Within r2SCAN meta-GGA, Y2Ag3Ga in Pmm2 is found to have an unscreened Drude ħω_p of 4.15 eV, a minimum unscreened plasma energy over polarizations of 3.77 eV, a lowest-energy plasmon of 11.52 eV, a localised surface plasmon Q factor (−ε1/ε2) for 633 nm light of 0.61, a solar absorptivity of the opaque material of 37 % and a visible transmittance T_vis at a film thickness of 10 nm of 38 %.